At the r²SCAN level, the nickel iron oxide NiFeO3 (space group R3, No. 146) shows a magnetic transition temperature from mean-field theory (MFT) of 613 K, a θ_CW of -472 K, a bandwidth of spin-wave excitations of 213 meV and an A_exch of 10 pJ/m.
According to r²SCAN, the Cr-Rh compound CrRh (space group Pmma, No. 51) has a magnetic transition temperature from mean-field theory (MFT) of 1260 K, a θ_CW of -1360 K, a bandwidth of spin-wave excitations of 360 meV and a maximum spin-wave velocity of 99 km s⁻¹.
According to r²SCAN, NaTcH2Cl8 (space group C2/m) has a magnetic transition temperature from mean-field theory (MFT) of 172 K and a θ_CW of 172 K.
At the r²SCAN level, the V-Ru-Pd compound V4Ru5Pd (space group P4/mmm, No. 123) shows a magnetic transition temperature from mean-field theory (MFT) of 170 K, a θ_CW of 170 K and a bandwidth of spin-wave excitations of 322 meV.
At the r²SCAN level, the La-Co-Ga compound LaCoGa2 (space group Cmmm, No. 65) shows a magnetic transition temperature from mean-field theory (MFT) of 636 K and a θ_CW of -365 K.